{"compound": "Zn3CdMgTe5", "space_group": "R3m, rhombohedral", "method": "HSE06", "unit cell volume (hexagonal axes) [Å³]": 934.8, "number of atoms in the cell": 30}
{"compound": "rock-salt NbC", "method": "r²SCAN", "unit cell volume [Å³]": 89.98, "number of atoms in the cell": 8}
{"compound": "Ga2Sc3N5", "space_group": "I4/mmm, tetragonal", "method": "PET-OMat-S+D3(BJ) (machine-learned potential)", "unit cell volume [Å³]": 213.9, "number of atoms in the cell": 20}
{"compound": "Sn2Si3", "space_group": "R3m", "method": "PET-OMat-S (machine-learned potential)", "unit cell volume (hexagonal axes) [Å³]": 789.6, "number of formula units Z": 6}
{"compound": "γ-TiCu", "space_group": "P4/nmm", "method": "EAM (force field)", "unit cell volume (Z = 2) [Å³]": 59.39, "volume per atom [Å³]": 14.85}
{"compound": "Al4GaBP6", "space_group": "P3m1, trigonal", "method": "r²SCAN", "unit cell volume [Å³]": 228.3, "number of atoms in the cell": 12}
{"compound": "rock-salt LaSb", "space_group": "Fm-3m, cubic", "method": "PBE", "unit cell volume [Å³]": 280.3, "number of atoms in the cell": 8}
{"compound": "NaV2O5", "space_group": "Cmcm", "method": "r²SCAN", "unit cell volume (32 atoms) [Å³]": 447.7}
{"compound": "CrKRbO3", "space_group": "Cmce, orthorhombic", "method": "PBE+U", "unit cell volume [Å³]": 908.2, "number of atoms in the cell": 48, "volume per atom [Å³]": 18.92}
{"compound": "Co2La2Ge2N", "space_group": "C2/m, monoclinic", "method": "r²SCAN", "unit cell volume (14 atoms) [Å³]": 254.4}
{"compound": "CuCoRu2Al4", "space_group": "Amm2, orthorhombic", "method": "PET-OMat-S (machine-learned potential)", "unit cell volume [Å³]": 208.2, "number of formula units Z": 2}
{"compound": "Si5C3Ge2", "space_group": "I-4m2, tetragonal", "method": "HISS", "unit cell volume (20 atoms) [Å³]": 274.9}
{"compound": "Sn2Mg2S3Se", "space_group": "R-3m, rhombohedral", "method": "PBEsol", "unit cell volume (hexagonal axes, 24 atoms) [Å³]": 511.2}
{"compound": "Sc2GaN3", "space_group": "I4/mmm", "method": "PBEsol", "unit cell volume [Å³]": 128.0, "number of atoms in the cell": 12}
{"compound": "tetragonal ZnF2", "method": "PET-OMat-S+D3(BJ) (machine-learned potential)", "unit cell volume (Z = 2) [Å³]": 72.02, "volume per atom [Å³]": 12.00}
{"compound": "CuPN2", "space_group": "I-42d", "method": "r²SCAN", "unit cell volume [Å³]": 153.1, "number of atoms in the cell": 16}
{"compound": "Zr2SrBaO6", "space_group": "Amm2, orthorhombic", "method": "PBEsol", "unit cell volume [Å³]": 286.5, "number of formula units Z": 2}
{"compound": "PbAlO3", "space_group": "R3", "method": "r²SCAN", "unit cell volume (hexagonal axes) [Å³]": 332.7, "number of atoms in the cell": 30}
{"compound": "Sn2MgBaSe6", "space_group": "P212121, orthorhombic", "method": "r2SCAN+rVV10", "unit cell volume (40 atoms) [Å³]": 1121}
{"compound": "Pb5Sc4Ge3", "space_group": "Cm, monoclinic", "method": "optPBE-vdW", "unit cell volume (Z = 2) [Å³]": 574.4}
{"compound": "GeSi3O8", "space_group": "C2, monoclinic", "method": "SevenNet-0+D3(BJ) (machine-learned potential)", "unit cell volume (24 atoms) [Å³]": 335.8, "volume per atom [Å³]": 13.99}
{"compound": "CoMnTi", "space_group": "Imma, orthorhombic", "method": "r²SCAN", "unit cell volume [Å³]": 162.4, "number of atoms in the cell": 12, "volume per atom [Å³]": 13.53}
{"compound": "Ca2ZnSi", "space_group": "P21/m", "method": "r²SCAN", "unit cell volume (Z = 2) [Å³]": 197.0}
{"compound": "VMnBaF6", "space_group": "R3, rhombohedral", "method": "PBE", "unit cell volume (hexagonal axes, Z = 3) [Å³]": 432.8}